Simulation summary

Within r2SCAN meta-GGA, Y2InGaAl4 [P4/mmm] is found to have a lattice parameter a of 4.322 Å, a length of lattice vector c of 4.286 Å, a density ρ of 4.876 g/cm3, a mean nearest-neighbor separation of 2.957 Å, a mean separation ⟨d⟩ between gallium and its 12 closest neighbors of 2.992 Å and a mean separation ⟨d⟩ between indium and its 12 closest neighbors of 3.105 Å.

SrZrxTi1−xO3 (x = 0.25)/AgNbxSb1−xO3 (x = 0.5) grown on AgNb0.5Sb0.5O3(001) was studied in a dielectric-dependent hybrid + SOC (remark: this method failed a lab check: barrier for electrons), where its CBO (AgNb0.5Sb0.5O3 − SrZr0.25Ti0.75O3) equals 0.166 eV.

Within r2SCAN meta-GGA, Hf4CuGe4 [C2/m] is found to have an elastic stiffness C11 of 296 GPa, an elastic stiffness C12 of 80.7 GPa, an elastic stiffness C13 of 78.1 GPa, an elastic stiffness C22 of 235 GPa, an elastic stiffness C23 of 109 GPa and an elastic stiffness C33 of 238 GPa.

Within r2SCAN+rVV10 with HSE06 band edges, a S vacancy (V_S) in ZrKCsS3 [C2/c] (site 4e at 0 0.79 0.25) (remark: further charges may be stable) is found to have a (+2/+1) double donor level above the valence band of 1.67 eV, a (+2/+1) double donor level below the conduction band of 1.33 eV, a (+1/0) donor level above the valence band of 2.35 eV and a (+1/0) donor level below the conduction band of 0.65 eV.

Ca6S5 [C2/m] was studied in r2SCAN+rVV10 and r2SCAN, where its mean longitudinal optical phonon energy equals 39 meV.

Cr at the In position in a-InGaZnO (atomic ratio In:Ga:Zn:O = 14.3:14.3:14.3:57.1) (mean over sites) was studied in HSE06 hybrid DFT (remark: this method failed its lab check; a learned potential made the glass; often metastable), where its (0/-1) acceptor level above the valence band equals 3.59 eV and its (0/-1) acceptor level below the conduction band equals -0.86 eV.

In experiments on HCl (Cmc21), the density is 1.56 g/cm³ (solid, corrected to 0 K). Within r2SCAN+rVV10, hydrogen chloride phase III is found to have an E_above_hull of 0.0 meV atom⁻¹, a cohesive energy of 2.46 eV atom⁻¹ and a density ρ of 1.68 g/cm3.

a Ni contact on Si (001) was studied in r2SCAN meta-GGA, where its interface energy E_int equals -1.03 J/m².